Within r2SCAN with HSE06 band edges, nitrogen incorporated on the arsenic sublattice (N_As) in tantalum cobalt arsenide (Ta4Co5As5) [I-4] (8g site at (0.09, 0.21, 0.75)) is found to have an unpaired-electron count n_unp at a net charge of +3 of 3, an unpaired-electron count n_unp at a net charge of +2 of 2, an unpaired-electron count n_unp at a net charge of +1 of 1, an unpaired-electron count n_unp at a net charge of 0 of 0.00 and an unpaired-electron count n_unp at a net charge of -2 of 0.00.
Within r2SCAN+rVV10 with HSE06 band edges, fluorine incorporated on the selenium sublattice (F_Se) in Mg3Te2Se [Cc] is found to have an unpaired-electron count n_unp at a net charge of +1 of 0.00, an unpaired-electron count n_unp at a net charge of 0 of 1 and an unpaired-electron count n_unp at a net charge of -1 of 0.00.
Within r2SCAN with HSE06 band edges, lithium incorporated on the magnesium sublattice (Li_Mg) in calcium magnesium oxide (Ca3MgO4) [Cmmm] (remark: further charges may be stable) is found to have an unpaired-electron count n_unp at a net charge of 0 of 1 and an unpaired-electron count n_unp at a net charge of -1 of 0.00.
Within r2SCAN with HSE06 band edges, F vacancy in BaAlF5 [P21/c] (site 4e at 0.43 0.62 0.45) is found to have an unpaired-electron count n_unp at a net charge of +1 of 0.00, an unpaired-electron count n_unp at a net charge of 0 of 1 and an unpaired-electron count n_unp at a net charge of -1 of 0.00.
Within r2SCAN with HSE06 band edges, Cl on O's site in Ge(SO3)2 [P21/c] (site 4e at 0.3 0.72 0.59) is found to have an unpaired-electron count n_unp at a net charge of +1 of 0.00, an unpaired-electron count n_unp at a net charge of 0 of 1 and an unpaired-electron count n_unp at a net charge of -1 of 0.00.
Interstitial sulfur (S_i) in Cd5SeS4 [R3m] was studied in r2SCAN+rVV10 with HSE06 band edges, where its unpaired-electron count n_unp at a net charge of +1 equals 1 and its unpaired-electron count n_unp at a net charge of 0 equals 0.00.
Within r2SCAN with HSE06 band edges, magnesium incorporated on the scandium sublattice (Mg_Sc) in scandium aluminum nitride (ScAl3N4) [Cm] is found to have an unpaired-electron count n_unp at a net charge of 0 of 1 and an unpaired-electron count n_unp at a net charge of -1 of 0.00.
Within r2SCAN with HSE06 band edges, manganese incorporated on the vanadium sublattice (Mn_V) in vanadium oxide (V2O5) [Cc] (Wyckoff position 4a (0, 0.13, 0)) is found to have an unpaired-electron count n_unp at a net charge of +2 of 0.00, an unpaired-electron count n_unp at a net charge of +1 of 1, an unpaired-electron count n_unp at a net charge of 0 of 2, an unpaired-electron count n_unp at a net charge of -1 of 3 and an unpaired-electron count n_unp at a net charge of -2 of 4.
Within r2SCAN+rVV10 with HSE06 band edges, Ce on Hf's site in HfS2 [P63/mmc] is found to have an unpaired-electron count n_unp at a net charge of 0 of 0.00 and an unpaired-electron count n_unp at a net charge of -1 of 1.
A barium-on-magnesium antisite defect (Ba_Mg) in barium magnesium oxide (BaMgO2) [Cmcm] was studied in r2SCAN with HSE06 band edges, where its unpaired-electron count n_unp at a net charge of +1 equals 1 and its unpaired-electron count n_unp at a net charge of 0 equals 0.00.
Within r2SCAN with HSE06 band edges, F on O's site in Sr2Bi2O2S3 [C2/m] is found to have an unpaired-electron count n_unp at a net charge of +1 of 0.00, an unpaired-electron count n_unp at a net charge of 0 of 1 and an unpaired-electron count n_unp at a net charge of -1 of 0.00.
Within r2SCAN with HSE06 band edges, interstitial germanium (Ge_i) in BeGeN2 [Pna21] (remark: further charges may be stable) is found to have an unpaired-electron count n_unp at a net charge of +4 of 0.00, an unpaired-electron count n_unp at a net charge of +2 of 0.00, an unpaired-electron count n_unp at a net charge of 0 of 0.00, an unpaired-electron count n_unp at a net charge of -1 of 1 and an unpaired-electron count n_unp at a net charge of -3 of 1.
A zinc-on-calcium antisite defect (Zn_Ca) in Ca3Zn3Te2O12 garnet was studied in r2SCAN with HSE06 band edges, where its unpaired-electron count n_unp at a net charge of +1 equals 1 and its unpaired-electron count n_unp at a net charge of 0 equals 0.00.
Within r2SCAN with HSE06 band edges, fluorine incorporated on the oxygen sublattice (F_O) in yttrium iridium oxide (Y3IrO6) [R-3] (crystallographic site 18f, atomic coordinates (0.04, 0.21, 0.4)) is found to have an unpaired-electron count n_unp at a net charge of +1 of 0.00, an unpaired-electron count n_unp at a net charge of 0 of 1 and an unpaired-electron count n_unp at a net charge of -1 of 0.00.
Hydrogen in an interstitial position (H_i) in barium niobium oxide (Ba2Nb2O7) [Cmc21] was studied in r2SCAN with HSE06 band edges, where its unpaired-electron count n_unp at a net charge of +1 equals 0.00, its unpaired-electron count n_unp at a net charge of 0 equals 1 and its unpaired-electron count n_unp at a net charge of -1 equals 0.00.
Within r2SCAN with HSE06 band edges, lanthanum incorporated on the strontium sublattice (La_Sr) in strontium niobium oxide (Sr4Nb2O9) [P63/m] (at (0, 0, 0) on the 2b Wyckoff position) (remark: further charges may be stable) is found to have an unpaired-electron count n_unp at a net charge of +1 of 0.00 and an unpaired-electron count n_unp at a net charge of 0 of 1.
Within r2SCAN+rVV10 with HSE06 band edges, interstitial selenium (Se_i) in mercury zinc selenide (HgZnSe2) [I-42d] is found to have an unpaired-electron count n_unp at a net charge of +2 of 0.00, an unpaired-electron count n_unp at a net charge of +1 of 1 and an unpaired-electron count n_unp at a net charge of 0 of 0.00.
Nitrogen incorporated on the oxygen sublattice (N_O) in pyrite-type MgO2 was studied in r2SCAN with HSE06 band edges, where its unpaired-electron count n_unp at a net charge of +1 equals 0.00, its unpaired-electron count n_unp at a net charge of 0 equals 1 and its unpaired-electron count n_unp at a net charge of -1 equals 0.00.
Within r2SCAN with HSE06 band edges, cerium incorporated on the tin sublattice (Ce_Sn) in magnesium tin oxide (MgSn2O3) [Pnma] (4c site (0.36, 0.25, 0.83)) is found to have an unpaired-electron count n_unp at a net charge of +1 of 1 and an unpaired-electron count n_unp at a net charge of -1 of 1.
Within r2SCAN+rVV10 with HSE06 band edges, Al on Sn's site in Cs2CdSn3Se8 [P212121] (site 4a at 0.23 0.43 0.98) (remark: further charges may be stable) is found to have an unpaired-electron count n_unp at a net charge of 0 of 1 and an unpaired-electron count n_unp at a net charge of -1 of 0.00.
Within r2SCAN with HSE06 band edges, tungsten incorporated on the tantalum sublattice (W_Ta) in strontium gallium tantalum oxide (SrGaTaO5) [C2/c] is found to have an unpaired-electron count n_unp at a net charge of +1 of 0.00, an unpaired-electron count n_unp at a net charge of 0 of 1, an unpaired-electron count n_unp at a net charge of -1 of 2 and an unpaired-electron count n_unp at a net charge of -2 of 3.
Within r2SCAN+rVV10 with HSE06 band edges, manganese incorporated on the calcium sublattice (Mn_Ca) in strontium calcium arsenide (SrCa8As6) [R-3] (crystallographic site 18f, atomic coordinates (0.0, 0.34, 0.78)) (remark: further charges may be stable) is found to have an unpaired-electron count n_unp at a net charge of 0 of 5 and an unpaired-electron count n_unp at a net charge of -1 of 4.
A vacant selenium site (Va_Se) in silver magnesium tin selenide (Ag2MgSnSe4) [I-4] was studied in r2SCAN+rVV10 with HSE06 band edges (remark: further charges may be stable), where its unpaired-electron count n_unp at a net charge of +2 equals 0.00, its unpaired-electron count n_unp at a net charge of +1 equals 1 and its unpaired-electron count n_unp at a net charge of 0 equals 0.00.
A sulfur-on-gallium antisite defect (S_Ga) in lutetium gallium sulfide (Lu5GaS9) [P-1] was studied in r2SCAN with HSE06 band edges (remark: further charges may be stable), where its unpaired-electron count n_unp at a net charge of +3 equals 0.00, its unpaired-electron count n_unp at a net charge of +1 equals 0.00, its unpaired-electron count n_unp at a net charge of 0 equals 1 and its unpaired-electron count n_unp at a net charge of -1 equals 0.00.